First-principles data

Q: What does r2SCAN+D4 give for La5As4S [I4/mmm]?
A: The volume of the conventional unit cell (Z = 2) is 574.2 Å³.